crystal	functional	remark	result
amorphous Co34Fe29B24Ta13	r²SCAN	a learned potential made the glass	phonon heat capacity C_v(100 K) in the harmonic approximation 0.178 kJ/(kg K); phonon heat capacity C_v(150 K) in the harmonic approximation 0.248 kJ/(kg K); phonon heat capacity C_v(200 K) in the harmonic approximation 0.292 kJ/(kg K); phonon heat capacity C_v(250 K) in the harmonic approximation 0.321 kJ/(kg K); phonon heat capacity C_v(300 K) in the harmonic approximation 0.340 kJ/(kg K); phonon heat capacity C_v(400 K) in the harmonic approximation 0.363 kJ/(kg K)
glassy Al0.38La0.31Hf0.24Zr0.07O1.66	r2SCAN+rVV10	a learned potential made the glass	phonon heat capacity C_v(500 K) in the harmonic approximation 0.455 kJ/(kg K); phonon heat capacity C_v(600 K) in the harmonic approximation 0.471 kJ/(kg K)
glassy silicon calcium barium oxynitride (Si0.7Ca0.24Ba0.06O0.406N0.863)	r2SCAN+rVV10	a learned potential made the glass	phonon heat capacity C_v(100 K) in the harmonic approximation 0.217 kJ/(kg K); phonon heat capacity C_v(150 K) in the harmonic approximation 0.348 kJ/(kg K); phonon heat capacity C_v(200 K) in the harmonic approximation 0.460 kJ/(kg K); phonon heat capacity C_v(250 K) in the harmonic approximation 0.554 kJ/(kg K); phonon heat capacity C_v(300 K) in the harmonic approximation 0.631 kJ/(kg K); phonon heat capacity C_v(400 K) in the harmonic approximation 0.743 kJ/(kg K)
amorphous Fe85B5Co5P5	r²SCAN	a learned potential made the glass; some cells are partly ordered	phonon heat capacity C_v(100 K) in the harmonic approximation 0.244 kJ/(kg K); phonon heat capacity C_v(150 K) in the harmonic approximation 0.334 kJ/(kg K); phonon heat capacity C_v(200 K) in the harmonic approximation 0.382 kJ/(kg K); phonon heat capacity C_v(250 K) in the harmonic approximation 0.410 kJ/(kg K); phonon heat capacity C_v(300 K) in the harmonic approximation 0.427 kJ/(kg K); phonon heat capacity C_v(400 K) in the harmonic approximation 0.445 kJ/(kg K)
amorphous Hf82Zr18 oxide	r2SCAN+rVV10	a learned potential made the glass	phonon heat capacity C_v(100 K) in the harmonic approximation 0.121 kJ/(kg K); phonon heat capacity C_v(150 K) in the harmonic approximation 0.182 kJ/(kg K); phonon heat capacity C_v(200 K) in the harmonic approximation 0.229 kJ/(kg K); phonon heat capacity C_v(250 K) in the harmonic approximation 0.265 kJ/(kg K); phonon heat capacity C_v(300 K) in the harmonic approximation 0.291 kJ/(kg K); phonon heat capacity C_v(400 K) in the harmonic approximation 0.324 kJ/(kg K)
glassy Zr0.63Ta0.2La0.17O2.02	r2SCAN+rVV10	a learned potential made the glass	phonon heat capacity C_v(100 K) in the harmonic approximation 0.159 kJ/(kg K); phonon heat capacity C_v(150 K) in the harmonic approximation 0.241 kJ/(kg K); phonon heat capacity C_v(200 K) in the harmonic approximation 0.305 kJ/(kg K); phonon heat capacity C_v(250 K) in the harmonic approximation 0.351 kJ/(kg K); phonon heat capacity C_v(300 K) in the harmonic approximation 0.385 kJ/(kg K); phonon heat capacity C_v(400 K) in the harmonic approximation 0.428 kJ/(kg K)
melt-quenched amorphous Fe0.55B0.25Al0.2	r²SCAN	a learned potential made the glass	phonon heat capacity C_v(500 K) in the harmonic approximation 0.595 kJ/(kg K); phonon heat capacity C_v(600 K) in the harmonic approximation 0.608 kJ/(kg K)
glassy AlLaOx (Al:La = 82:18)	r2SCAN+rVV10	a learned potential made the glass	phonon heat capacity C_v(500 K) in the harmonic approximation 0.745 kJ/(kg K); phonon heat capacity C_v(600 K) in the harmonic approximation 0.781 kJ/(kg K)
glassy Zr0.5Bi0.3Pb0.2O1.65	r2SCAN+rVV10	a learned potential made the glass	phonon heat capacity C_v(500 K) in the harmonic approximation 0.345 kJ/(kg K); phonon heat capacity C_v(600 K) in the harmonic approximation 0.353 kJ/(kg K)
glassy Sn0.61Ga0.32Zn0.07O1.77	r2SCAN+rVV10	a learned potential made the glass	phonon heat capacity C_v(500 K) in the harmonic approximation 0.482 kJ/(kg K); phonon heat capacity C_v(600 K) in the harmonic approximation 0.498 kJ/(kg K)
glassy Se0.75S0.16Ge0.09	r2SCAN+rVV10	a learned potential made the glass	phonon heat capacity C_v(100 K) in the harmonic approximation 0.237 kJ/(kg K); phonon heat capacity C_v(150 K) in the harmonic approximation 0.284 kJ/(kg K); phonon heat capacity C_v(200 K) in the harmonic approximation 0.308 kJ/(kg K); phonon heat capacity C_v(250 K) in the harmonic approximation 0.322 kJ/(kg K); phonon heat capacity C_v(300 K) in the harmonic approximation 0.330 kJ/(kg K); phonon heat capacity C_v(400 K) in the harmonic approximation 0.339 kJ/(kg K)
glassy S0.39Sb0.38Ge0.23	r2SCAN+rVV10	a learned potential made the glass	phonon heat capacity C_v(100 K) in the harmonic approximation 0.215 kJ/(kg K); phonon heat capacity C_v(150 K) in the harmonic approximation 0.262 kJ/(kg K); phonon heat capacity C_v(200 K) in the harmonic approximation 0.287 kJ/(kg K); phonon heat capacity C_v(250 K) in the harmonic approximation 0.301 kJ/(kg K); phonon heat capacity C_v(300 K) in the harmonic approximation 0.309 kJ/(kg K); phonon heat capacity C_v(400 K) in the harmonic approximation 0.318 kJ/(kg K)
glassy silicon yttrium oxynitride (Si0.63Y0.37O1.064N0.501)	r2SCAN+rVV10	a learned potential made the glass	phonon heat capacity C_v(500 K) in the harmonic approximation 0.704 kJ/(kg K); phonon heat capacity C_v(600 K) in the harmonic approximation 0.742 kJ/(kg K)
glassy Hf0.6Si0.21Al0.19O1.91	r2SCAN+rVV10	a learned potential made the glass	phonon heat capacity C_v(500 K) in the harmonic approximation 0.417 kJ/(kg K); phonon heat capacity C_v(600 K) in the harmonic approximation 0.436 kJ/(kg K)
glassy Al0.51Si0.25Zr0.24O1.75	r2SCAN+rVV10	a learned potential made the glass	phonon heat capacity C_v(500 K) in the harmonic approximation 0.808 kJ/(kg K); phonon heat capacity C_v(600 K) in the harmonic approximation 0.850 kJ/(kg K)
glassy aluminum silicon barium oxynitride (Al0.62Si0.3Ba0.08O0.908N0.468)	r2SCAN+rVV10	a learned potential made the glass	phonon heat capacity C_v(500 K) in the harmonic approximation 0.847 kJ/(kg K); phonon heat capacity C_v(600 K) in the harmonic approximation 0.896 kJ/(kg K)